Computed values

GdSi2 (gadolinium silicide) [Fd-3m, No. 227]
functional: r²SCAN
volume of the unit cell: 425.3 Å³
number of formula units Z: 8

intermetallic Mn5Co3 [P4/mmm, No. 123]
functional: r²SCAN
unit-cell volume: 97.60 Å³
number of formula units Z: 1
volume per atom: 12.20 Å³

hcp Tl
functional: r²SCAN
remark: doubtful
volume of the unit cell (2 atoms): 60.47 Å³

CsCdBiBr6 (cesium cadmium bismuth bromide) [P312, No. 149]
functional: HSE
volume of the conventional unit cell: 382.1 Å³
number of atoms in the cell: 9

Sr2ZrTiO6 (strontium zirconium titanium oxide) [Fm-3m, No. 225]
functional: MACE-MPA-0 (machine-learned potential)
unit cell volume: 538.5 Å³
number of atoms in the cell: 40

intermetallic IrCoAl4 [P4/mmm, No. 123]
functional: r²SCAN
cell volume V: 94.79 Å³
number of formula units Z: 1

Fe5SbAs3 [Imm2]
functional: GGA-PBEsol
unit cell volume: 249.0 Å³
number of atoms in the cell: 18

Lu4Al2O9 [P21/c]
functional: r²SCAN0
cell volume V (Z = 4): 768.6 Å³

Cu2InAlO4 [P-3m1]
functional: SevenNet-l3i5 (machine-learned potential)
unit-cell volume: 97.20 Å³
number of formula units Z: 1

BaZnOS [Cmcm]
functional: r²SCANh
unit cell volume (16 atoms): 311.5 Å³
volume per atom: 19.47 Å³

TiO2 [P3221]
functional: Buckingham (force field)
unit cell volume: 192.7 Å³
number of atoms in the cell: 9

PbMnBr2I2 [C2/m]
functional: LDA+U
volume of the unit cell (12 atoms): 388.2 Å³
volume per atom: 32.35 Å³

As1 In2 N1 [P-4m2, No. 115]
functional: SevenNet-l3i5 (machine-learned potential)
volume of the conventional unit cell: 86.14 Å³
number of formula units Z: 1

Fe2 O5 Te1 [P2_1, No. 4]
functional: r²SCAN+rVV10
cell volume (16 atoms): 194.1 Å³

CoPdZn2N (cobalt palladium zinc nitride) [P4/mmm, No. 123]
functional: GGA-PBEsol
volume of the unit cell (Z = 1): 59.70 Å³

Ti6LiAs2 [P-62m]
functional: mBEEF
cell volume (Z = 1): 140.1 Å³
volume per atom: 15.57 Å³

LaMnN2 [Pmmn]
functional: r²SCAN
conventional cell volume (Z = 2): 108.3 Å³
volume per atom: 13.54 Å³

CdZn3O4 (cadmium zinc oxide) [P-4m2, No. 115]
functional: GGA-PBEsol
unit cell volume: 101.8 Å³
number of formula units Z: 1

H4 I1 P1 [P4/nmm, No. 129]
functional: r²SCAN+D3(BJ)
cell volume: 181.1 Å³
number of atoms in the cell: 12

intermetallic Nb6MoZn [I4/mmm, No. 139]
functional: r²SCAN+SOC
unit cell volume (Z = 2): 276.8 Å³

Al5 As4 Sb1 [I-4m2, No. 119]
functional: GGA-PBEsol
volume of the conventional unit cell: 480.5 Å³
number of formula units Z: 2

intermetallic PtAl5 [P-3m1, No. 164]
functional: LDA
unit cell volume (Z = 1): 93.25 Å³

PtGaSi2 [R-3m]
functional: r²SCAN
cell volume V (hexagonal axes, 72 atoms): 1286 Å³
volume per atom: 17.86 Å³

intermetallic TaCo4Al3 [P4/mmm, No. 123]
functional: r²SCAN
unit-cell volume: 95.10 Å³
number of atoms in the cell: 8
volume per atom: 11.89 Å³